BeZnS₂ (space group No. 122) | r2SCAN | ΔEf: -1.09 eV atom⁻¹
BaPr2CuO5 (space group P4/mbm) | r2SCAN | ΔEf: -2.82 eV atom⁻¹
InGeI₂Br (space group No. 8) | PBEsol | ΔEf: -0.59 eV atom⁻¹
HgPbSrO₂Cl₂ (space group No. 8) | rSCAN (remark: doubtful: it includes the strain energy of another functional's geometry) | ΔEf: -1.75 eV atom⁻¹